Computed values

* FeMn3Si4 (space group R3, rhombohedral): PBEsol net magnetic moment 2.75 μB per formula unit
* CCrNZr (space group R3m, rhombohedral): PBE (remark: not the ground state) net magnetic moment 2.25 μB per formula unit
* Cs2GeMgTe4 (space group I-42m, tetragonal): r²SCAN+rVV10 net magnetic moment 0.00 μB per formula unit
* Fe3MoO6 (space group R-3): HSE06 (remark: the magnetic order is undecided) net magnetic moment 12.0 μB per formula unit
* IrO32Sr16TaTi6 (space group P-1, triclinic): r²SCANh net magnetic moment 0.00 μB per formula unit
* BLiO5U (space group P-1, triclinic): r²SCAN+rVV10 net magnetic moment 0.00 μB per formula unit
* BeGaAsTe (space group Pna21): r²SCAN+rVV10 net magnetic moment 0.00 μB per formula unit
* MnFe2Pt4Ni4 (space group Immm): PBEsol (remark: another spin order may be lower) net magnetic moment 12.24 μB per formula unit
* Mn3Al (space group P63/mmc): HSE06 (remark: not the ground state) net magnetic moment 9.85 μB per formula unit
* CuCN (space group R3m): HSE06 net magnetic moment 0.00 μB per formula unit
* S4SnV (space group P2/c, monoclinic): HSE06+D3(BJ) (remark: another spin order may be lower) net magnetic moment 1.00 μB per formula unit
* C14H20MnN2O10 (space group P-1, triclinic): r²SCAN+D3(BJ) net magnetic moment 5.00 μB per formula unit
* GeH6MgO6 (space group R-3, rhombohedral): HSE06+D3 net magnetic moment 0.00 μB per formula unit
* FeO2Tl (space group R32, rhombohedral): HSE06 net magnetic moment 0.00 μB per formula unit
* CSc2 (space group R-3m, rhombohedral): r²SCAN (remark: the magnetic order is undecided) net magnetic moment 0.17 μB per formula unit
* CoCu2O2S2Sr2 (space group I4/mmm, tetragonal): PBEsol+SOC (remark: other calculations of this phase find no net moment) net magnetic moment 1.84 μB per formula unit
* CaBe4CN2 (space group P4/mmm): r²SCAN net magnetic moment 0.00 μB per formula unit
* CrFe2Rh (space group I4/mmm, tetragonal): LDA (remark: doubtful) net magnetic moment 1.58 μB per formula unit
* NaFeGeO4 (space group P213): r²SCAN net magnetic moment 0.00 μB per formula unit
* Mg2SeTe (space group R3m, rhombohedral): r²SCAN+rVV10 net magnetic moment 0.00 μB per formula unit
* Cu15GeMg8O32 (space group P1, triclinic): r²SCAN+U (remark: the magnetic order is undecided) net magnetic moment 1.00 μB per formula unit
* Ge9O24Sn7 (space group R3, rhombohedral): r²SCAN net magnetic moment 0.00 μB per formula unit
* Cs2SnTe4Zn (space group I-42m, tetragonal): r²SCAN+rVV10 net magnetic moment 0.00 μB per formula unit
* NbO24P6SbSn2 (space group R3, rhombohedral): r²SCANh net magnetic moment 0.00 μB per formula unit
* GdBi2O4Cl (space group P4/mmm): PBEsol (remark: other calculations of this phase find no net moment) net magnetic moment 7.00 μB per formula unit
* C4MoTi3 (space group P6_3/mmc, hexagonal): r²SCAN net magnetic moment 0.00 μB per formula unit
* cubic Laves phase Co2Ta: r²SCAN net magnetic moment 3.10 μB per formula unit
* HgZn3 (space group P-6m2, hexagonal): r²SCAN net magnetic moment 0.00 μB per formula unit
* GaNiSb (space group F-43m, cubic): r²SCAN net magnetic moment 0.00 μB per formula unit
* KO4PZn (space group Pna2_1, orthorhombic): r²SCAN net magnetic moment 0.00 μB per formula unit
* BaSnRuO5 (space group R-3m): r²SCAN (remark: the magnetic order is undecided) net magnetic moment 0.00 μB per formula unit
* Re2S5SeTa (space group P3m1, trigonal): rVV10 (remark: another spin order may be lower) net magnetic moment 0.63 μB per formula unit